First-principles data

Crystal; Symmetry; Theory; Result
TiPtSSe3; Pm; r²SCAN+D3(BJ); "unit cell volume 125.6 Å³; number of formula units Z 1; volume per atom 20.93 Å³"
HgZn3Te4; P3m1; PET-OMAD-S (machine-learned potential); "conventional cell volume 236.8 Å³; number of formula units Z 1"
VMoB2; Pmc21; r2SCAN; "unit cell volume 77.41 Å³; number of atoms in the cell 8"
SeBr4; I4/mmm; r²SCAN+D4; unit cell volume (Z = 2) 294.5 Å³
TbRu2Sb; Fm-3m; r2SCAN; "unit-cell volume 281.8 Å³; number of formula units Z 4"
Rb2LiRhF6; Fm-3m; HSE06; "cell volume 569.5 Å³; number of formula units Z 4; volume per atom 14.24 Å³"
AlB2-type MgB2; P6/mmm; PET-OMat-S (machine-learned potential); conventional cell volume (Z = 1) 28.85 Å³
YLuAl2O6; P-3m1; r2SCAN; "unit-cell volume 115.4 Å³; number of formula units Z 1"
Cu2GeSe3; Cmc2_1; PBEsol; cell volume (24 atoms) 510.7 Å³
Ba2CaAl2As4; C2/m; r²SCAN+rVV10; "cell volume (Z = 2) 480.6 Å³; volume per atom 26.70 Å³"
Sr2IrInC; P4/mmm; r2SCAN; unit cell volume (5 atoms) 119.7 Å³
CsPS4; C222_1; r²SCAN+rVV10; cell volume (24 atoms) 698.2 Å³